First-principles data

DFT-r2SCAN run on Nb6RuPd (#200) finished: 450 nm reflectance = 63 %, 550 nm reflectance = 68 %, 633 nm reflectance = 69 %, 650 nm reflectance = 70 %
DFT-r2SCAN run on Sr2Pt3CuZn4 (P-4m2) finished: ⟨V_Bader⟩(Sr) = 18.0 Å3, ⟨V_Bader⟩(Pt) = 26.9 Å3, ⟨V_Bader⟩(Cu) = 16.7 Å3, ⟨V_Bader⟩(Zn) = 14.8 Å3
DFT-r2SCAN run on Ca3Al2N4 (C2/c), (110) surface, ending in Ca over N finished: surface energy per unit area = 1.4 J/m^2
r²SCAN+rVV10 run on Ba2ScInSe5 (#36) finished: effective mass of electrons = 0.41 m_e
DFT-r2SCAN run on ScP5 (P21/m), at 600 K finished: a-axis phonon thermal conductivity κ_ph = 3.9 W/m-K, κ_L,b = 5.3 W/m-K, lattice thermal conductivity κ_l in the c direction = 5.1 W/m-K
r²SCAN + SOC run on Ba3GeS5 (#62), p-type conduction finished: maximum PF/τ at room temperature = 8.7 ×10¹⁰ W/(m K² s), maximum PF/τ at 600 K = 12 ×10¹⁰ W/(m K² s), maximum PF/τ at 900 K = 13 ×10¹⁰ W/(m K² s)
DFT-r2SCAN run on FrNp2F8 (#12) finished: magnetic moment at the Np site = 3.08 Bohr magnetons
r²SCAN+U run on AgCu3Mn4O12 (#204) finished: bare plasma frequency ω_pl = 1.45 eV, v_F,rms = 1.25 ×10⁵ m/s, electrical resistivity times electron MFP = 30.7 ×10⁻¹⁶ Ω m², spin polarisation of the current = 88 %
DFT-r2SCAN run on TiSiC2 (#160) finished: volume per atom = 12 Å^3/atom
r²SCAN+rVV10 run on Si-terminated CoSi(111) (FeSi structure) covered by CoAl(110) finished: separation work = 3.59 J/m^2, W_ad (capped at 2γ_metal) = 3.59 J/m^2, Young contact angle θ_Y = 70 degrees, interlayer distance at the interface = 1.48 angstrom
DFT-r2SCAN run on Cu6FeGeSe8 (F-43m) finished: K_0 = 72 GPa
RPA@r²SCAN run on CuZnAs (P63mc) (remark: doubtful: it includes the strain energy of another functional's geometry) finished: formation enthalpy = -0.1 eV per atom
DFT-HSE06 run on indium gallium zinc oxide (#10), (Li_Zn + W_In) complex, ordered alloy phase (remark: W_In(+3) may not be converged) finished: binding energy E_b (isolated defects minus complex) for (Li_Zn–W_In)^•• formed from Li_Zn′ + W_In^••• = 1.04 eV
DFT-r2SCAN run on Rb3Ca4F12 (Im-3) finished: mean local plus induced spin moment per F atom = 0.08 Bohr magnetons
r²SCAN with HSE06 band edges run on Hf3O3N2 (#8), Al_Hf, Wyck. 2a, frac. coords. 0 0 0 (remark: further charges may be stable) finished: zero-phonon transition energy for electron capture by the q = 0 defect = 3.95 eV, structural relaxation energy after a defect of charge 0 captures an electron = 0.92 eV, average vibrational quantum for electron capture by a centre of charge 0 = 56 meV, lower-bound Huang-Rhys factor for capture of an electron by the defect with charge 0 = 16.5, classical energy barrier to non-radiative electron capture by the defect in charge state 0 = 2.48 eV, emission peak energy for radiative electron capture in charge state 0 = 3.02 eV
r²SCAN+rVV10 run on orthorhombic Ag5SbS4(010)/rhombohedral Bi2Te3(0001) finished: ideal work of separation (W_sep) = 0.24 J/m^2, shortest interatomic distance across the interface = 3.38 angstrom, potential step due to the interface dipole = 0.28 eV